DFT results

compound; symmetry; functional; result
Bi₄O₇; P-1; r2SCAN meta-GGA; "mean on site force constant (Bi) 245 N/m; mean on site force constant (O) 139 N/m"
double perovskite LiSm₂OsO₆; -; r2SCAN meta-GGA; "mean on site force constant (Li) 50 N/m; mean on site force constant (Sm) 207 N/m; mean on site force constant (Os) 660 N/m; mean on site force constant (O) 195 N/m"
Mn₃SiO₄F₂; Pnma; r²SCAN+U; "mean on site force constant (Mn) 148 N/m; mean on site force constant (Si) 721 N/m; mean on site force constant (O) 269 N/m; mean on site force constant (F) 86 N/m"
YMgAg; P-62m; r2SCAN meta-GGA; "mean on site force constant (Y) 65 N/m; mean on site force constant (Mg) 64 N/m; mean on site force constant (Ag) 61 N/m"
HfZr₂Ni₄Sb₄; I-42m; r2SCAN meta-GGA; "mean on site force constant (Hf) 194 N/m; mean on site force constant (Zr) 202 N/m; mean on site force constant (Ni) 143 N/m; mean on site force constant (Sb) 169 N/m"
Cu₂TiS₃; C2/m; r2SCAN meta-GGA; "mean on site force constant (Cu) 92 N/m; mean on site force constant (Ti) 165 N/m; mean on site force constant (S) 146 N/m"
D03 Fe₃Co; Fm-3m; r2SCAN meta-GGA; "mean on site force constant (Fe) 194 N/m; mean on site force constant (Co) 188 N/m"
HoAuSn; F-43m; r2SCAN meta-GGA; "mean on site force constant (Ho) 133 N/m; mean on site force constant (Au) 116 N/m; mean on site force constant (Sn) 117 N/m"
CsICl2; R-3m; r²SCAN+rVV10; "mean on site force constant (Cs) 22 N/m; mean on site force constant (I) 83 N/m; mean on site force constant (Cl) 54 N/m"
Sr₃LaNb₃O₁₂; R3; r2SCAN meta-GGA; "mean on site force constant (Sr) 109 N/m; mean on site force constant (La) 164 N/m; mean on site force constant (Nb) 526 N/m; mean on site force constant (O) 193 N/m"
Ag₂C₂O₅; P1; r2SCAN meta-GGA; "mean on site force constant (Ag) 52 N/m; mean on site force constant (C) 837 N/m; mean on site force constant (O) 418 N/m"
Ag₇ScF₁₂; R-3; r2SCAN meta-GGA; "mean on site force constant (Ag) 86 N/m; mean on site force constant (Sc) 269 N/m; mean on site force constant (F) 62 N/m"
MnAsS₄; C2/m; r²SCAN+rVV10; "mean on site force constant (Mn) 218 N/m; mean on site force constant (As) 155 N/m; mean on site force constant (S) 126 N/m"
calciborite (CaB₂O₄); Pccn; r2SCAN meta-GGA; "mean on site force constant (Ca) 149 N/m; mean on site force constant (B) 587 N/m; mean on site force constant (O) 394 N/m"
CuAlTeSe; Cc; r2SCAN meta-GGA; "mean on site force constant (Cu) 61 N/m; mean on site force constant (Al) 148 N/m; mean on site force constant (Te) 139 N/m; mean on site force constant (Se) 139 N/m"
Ca₂ZrSi₄O₁₂; P2₁/m; r2SCAN meta-GGA; "mean on site force constant (Ca) 105 N/m; mean on site force constant (Zr) 394 N/m; mean on site force constant (Si) 766 N/m; mean on site force constant (O) 331 N/m"